Crystal; Symmetry; Case; Theory; Remark; Formation energy with Fermi level in mid gap [eV]
ZnDy2S4; Pnma; nitrogen atom occupying a sulfur lattice site, Wyckoff position 4c at (0.41, 0.25, 0.27), growth conditions giving the defect its lowest formation energy; r²SCAN with HSE06 band edges; -; 1.04
Bi2SO10Te2; C2/c; chlorine atom occupying an oxygen lattice site, at (0.2, 0.27, 0.62), Wyckoff 8f, defect E_form minimized over allowed chemical potentials; r²SCAN with HSE06 band edges; further charges may be stable; 1.38